Computed values

At the r²SCAN level, TiMoNi14 (P4/mmm) shows an energy above the convex hull of 37 meV per atom, a cohesive energy (E<sub>coh</sub>) of 4.81 eV/atom and a density ρ of 9.11 g/cc.
At the r²SCAN level, rhombohedral InNa<sub>2</sub>KF<sub>6</sub> (No. 146) shows an energy above the convex hull of 32 meV per atom, a cohesive energy (E<sub>coh</sub>) of 4.01 eV/atom and a density ρ of 3.39 g/cc.
According to r2SCAN+U, monoclinic PaCo<sub>2</sub>Rb<sub>2</sub>O<sub>6</sub> (No. 8) has an energy above the convex hull of 110 meV per atom, a density ρ of 5.29 g/cc and a spin-orbit-corrected formation energy per atom of -2.199 eV/atom.
At the r2SCAN+rVV10 level, trigonal AlCaNaCl<sub>6</sub> (No. 149) shows an energy above the convex hull of 45 meV per atom, a cohesive energy (E<sub>coh</sub>) of 3.88 eV/atom and a density ρ of 2.29 g/cc.
At the r2SCAN+rVV10 level, C6H4N10S2Zn (C2/c) shows an energy above the convex hull of 388 meV per atom, a cohesive energy (E<sub>coh</sub>) of 4.65 eV/atom and a density ρ of 1.99 g/cc.
According to r²SCAN, Sr6MgZn (I4/mmm) has an energy above the convex hull of 42 meV per atom, a cohesive energy (E<sub>coh</sub>) of 1.77 eV/atom and a density ρ of 2.88 g/cc.
According to r2SCAN+rVV10, monoclinic PtTe<sub>4</sub>Cl (No. 12) has an energy above the convex hull of 74 meV per atom, a cohesive energy (E<sub>coh</sub>) of 3.22 eV/atom, a density ρ of 7.11 g/cc and a spin-orbit-corrected formation energy per atom of -0.297 eV/atom.
At the r2SCAN+rVV10 level, tetragonal HfRa<sub>2</sub>S<sub>4</sub> (No. 139) shows an energy above the convex hull of 0.0 meV per atom, a cohesive energy (E<sub>coh</sub>) of 5.41 eV/atom, a density ρ of 6.34 g/cc and a spin-orbit-corrected formation energy per atom of -2.212 eV/atom.